Computed values

Compound	Space group	Functional	Unit cell volume [Å³]	Number of atoms in the cell
AsI3	No. 62	r2SCAN+rVV10	634.4	16